Calculated properties

r2SCAN+rVV10 gives AuSrBa (P3m1) a daylight through a 10 nm film of 53 %, a width of hyperbolic range of 0.00 eV and a mean interband ε2 from 800 to 2500 nm of 25. r²SCAN gives Au₂RhCa₆ (P6̄2m) a daylight through a 10 nm film of 38 %, a width of hyperbolic range of 0.00 eV and a mean interband ε2 from 800 to 2500 nm of 37. r2SCAN+rVV10 gives La₅As₄Se (C2/m) a daylight through a 10 nm film of 48 %, a width of hyperbolic range of 0.00 eV and a mean interband ε2 from 800 to 2500 nm of 0.38. r2SCAN+rVV10 predicts that HfI₃ (P6₃/mcm) has a daylight through a 10 nm film of 91 %, a width of hyperbolic range of 1.12 eV and a mean interband ε2 from 800 to 2500 nm of 0.50. r²SCAN predicts that Zr₂ScYN₄ (Imma) has a daylight through a 10 nm film of 91 %, a width of hyperbolic range of 0.00 eV and a mean interband ε2 from 800 to 2500 nm of 3.4. r2SCAN+rVV10 gives C₂₄H₂₄F₆PS₁₆ (P1̄) a daylight through a 10 nm film of 92 %, a width of hyperbolic range of 0.26 eV and a mean interband ε2 from 800 to 2500 nm of 0.92. r²SCAN gives Zn₄LaCa (Immm) a daylight through a 10 nm film of 38 %, a width of hyperbolic range of 0.00 eV and a mean interband ε2 from 800 to 2500 nm of 51. r²SCAN gives Zr3Ti2TaN6 (C2/m) a daylight through a 10 nm film of 55 %, a width of hyperbolic range of 0.00 eV and a mean interband ε2 from 800 to 2500 nm of 18. r²SCAN gives RbK₂C₂O₆ (R3̄m) a daylight through a 10 nm film of 95 %, a width of hyperbolic range of 0.10 eV and a mean interband ε2 from 800 to 2500 nm of 0.08. r²SCAN predicts that Zr₃Sc₂MgN₆ (C2/m) has a daylight through a 10 nm film of 92 %, a width of hyperbolic range of 0.00 eV and a mean interband ε2 from 800 to 2500 nm of 5.1. r²SCAN gives BiCeSr₂O₆ (P2₁/c) a daylight through a 10 nm film of 76 %, a width of hyperbolic range of 0.00 eV and a mean interband ε2 from 800 to 2500 nm of 0.39. r2SCAN+rVV10 gives SrZn (P63/mmc) a daylight through a 10 nm film of 52 %, a width of hyperbolic range of 0.00 eV and a mean interband ε2 from 800 to 2500 nm of 33. r2SCAN+rVV10 predicts that Y₆SbSe₅ (C2/m) has a daylight through a 10 nm film of 79 %, a width of hyperbolic range of 0.00 eV and a mean interband ε2 from 800 to 2500 nm of 16.